Computed values

According to Meep, on r2SCAN, Ta2W2FeB4 (C2/m, #12) has a dense L/S contrast of the mask of 95.8 % and a mask's best-focus shift between two pitches of 5.7 nm.